r²SCAN+rVV10 run on Bi₂Hf (I4/mcm) finished: ε2^inter(0.5 eV) = 47, ε2^inter(0.75 eV) = 41, ε2^inter(1 eV) = 34, ε2^inter(1.25 eV) = 36, ε2^inter(1.5 eV) = 29, ε2^inter(2 eV) = 30